formula; space group; theory; remark; result
Ru2TaSn; I4/mmm; DFT (r2SCAN); -; volume of the unit cell (8 atoms) 127.7 Å³
HfGeSi2O8; P2221; DFT (PBEsol); -; "volume of the unit cell 249.7 Å³; number of formula units Z 2"
MgAu8Al2; C2/m; EAM (force field); -; "volume of the unit cell 378.4 Å³; number of formula units Z 2; volume per atom 17.20 Å³"
Cs2MgCdBr6; R-3m; r2SCAN+rVV10; -; "volume of the unit cell (hexagonal axes) 1947 Å³; number of formula units Z 6"
CuGaO2; P3m1; SevenNet-0 (machine-learned potential); -; "volume of the unit cell 49.23 Å³; number of formula units Z 1"
PtTe2Se2; C2/m; r2SCAN+rVV10; -; "volume of the unit cell 276.2 Å³; number of atoms in the cell 10"
chalcopyrite silver indium selenide; -; PET-OMat-S+D3(BJ) (machine-learned potential); -; volume of the unit cell (16 atoms) 444.4 Å³
Li2AlCrO4; R-3m; hybrid DFT (HSE06); -; "volume of the unit cell (hexagonal axes, Z = 3) 201.4 Å³; volume per atom 8.390 Å³"
Zn3S2Se; Imm2; DFT (PBEsol); -; volume of the unit cell (Z = 2) 242.2 Å³
CsCl-type AuMn; -; DFT (PBE); not the ground state; "volume of the unit cell 33.22 Å³; number of formula units Z 1"
TaGe2Sb; R3m; PET-MAD-S 1.6 (machine-learned potential); -; "volume of the unit cell (hexagonal axes) 251.2 Å³; number of formula units Z 3"
Mg3Sc2Ru; P4/mmm; LAK; -; "volume of the unit cell 127.1 Å³; number of atoms in the cell 6"